Calculated properties

CeCoAl4 (space group Pmma) by PBEsol, harmonic -> upper bound over lower bound of the lowest phononic bandgap from DFT-PBEsol (taken as 1 without a gap) 1.19, PBEsol zero-point energy 42.1 meV atom⁻¹, vibrational entropy at 298 K (PBEsol) 159.0 J/(mol K)
orthorhombic CaTiO3 (space group Pnma) by PBEsol, harmonic -> upper bound over lower bound of the lowest phononic bandgap from DFT-PBEsol (taken as 1 without a gap) 1.32, PBEsol zero-point energy 62.9 meV atom⁻¹, vibrational entropy at 298 K (PBEsol) 96.5 J/(mol K); vs lab value: standard entropy = 93.722 J/(mol K) (perovskite, 298 K)
VBO4 (space group P3121, no. 152), element: V by PBEsol, harmonic -> upper bound over lower bound of the lowest phononic bandgap from DFT-PBEsol (taken as 1 without a gap) 1.39, PBEsol zero-point energy 97.1 meV atom⁻¹, vibrational entropy at 298 K (PBEsol) 91.2 J/(mol K), PBEsol vanadium phonon band center 427 1/cm, mean force constant of V (PBEsol) 811 N/m, PBEsol rms displacement of V along one axis at 0 K 0.0393 Å
V4GaSnC2 (space group P-6m2) by PBEsol, harmonic -> upper bound over lower bound of the lowest phononic bandgap from DFT-PBEsol (taken as 1 without a gap) 1.73, PBEsol zero-point energy 61.3 meV atom⁻¹, vibrational entropy at 298 K (PBEsol) 169.6 J/(mol K)
V3Ru5CuGe (space group R3m, no. 160), element: Ge by PBEsol, harmonic -> upper bound over lower bound of the lowest phononic bandgap from DFT-PBEsol (taken as 1 without a gap) 1, PBEsol zero-point energy 36.2 meV atom⁻¹, vibrational entropy at 298 K (PBEsol) 289 J/(mol K), PBEsol germanium phonon band center 202 1/cm, mean force constant of Ge (PBEsol) 191 N/m, PBEsol rms displacement of Ge along one axis at 0 K 0.0361 Å
B1 ScSb by PBEsol, harmonic -> upper bound over lower bound of the lowest phononic bandgap from DFT-PBEsol (taken as 1 without a gap) 1.21, PBEsol zero-point energy 28.5 meV atom⁻¹, vibrational entropy at 298 K (PBEsol) 71.2 J/(mol K)
Zr3Ti2Si3 (space group P63/mcm, no. 193) by PBEsol, harmonic -> upper bound over lower bound of the lowest phononic bandgap from DFT-PBEsol (taken as 1 without a gap) 1, PBEsol zero-point energy 44.3 meV atom⁻¹, vibrational entropy at 298 K (PBEsol) 198.4 J/(mol K)
MnNi5As (space group P4/mmm, no. 123) by PBEsol, harmonic -> upper bound over lower bound of the lowest phononic bandgap from DFT-PBEsol (taken as 1 without a gap) 1, PBEsol zero-point energy 37.9 meV atom⁻¹, vibrational entropy at 298 K (PBEsol) 196.0 J/(mol K), PBEsol harmonic phonon heat capacity per unit volume at 298 K 3.235 MJ/(m³·K)
La2Ga2Si (space group Cmcm, no. 63) by PBEsol, harmonic -> upper bound over lower bound of the lowest phononic bandgap from DFT-PBEsol (taken as 1 without a gap) 1.1, PBEsol zero-point energy 26.8 meV atom⁻¹, vibrational entropy at 298 K (PBEsol) 188.5 J/(mol K)
HfZrO4 (space group P-4m2, no. 115) by PBEsol, harmonic -> upper bound over lower bound of the lowest phononic bandgap from DFT-PBEsol (taken as 1 without a gap) 1, PBEsol zero-point energy 66.5 meV atom⁻¹, vibrational entropy at 298 K (PBEsol) 118.8 J/(mol K)
Hf4NbGe4 (space group Pnma), element: Ge by PBEsol, harmonic -> upper bound over lower bound of the lowest phononic bandgap from DFT-PBEsol (taken as 1 without a gap) 1.05, PBEsol zero-point energy 30.4 meV atom⁻¹, vibrational entropy at 298 K (PBEsol) 304.2 J/(mol K), PBEsol germanium phonon band center 196 1/cm, mean force constant of Ge (PBEsol) 179 N/m, PBEsol rms displacement of Ge along one axis at 0 K 0.037 Å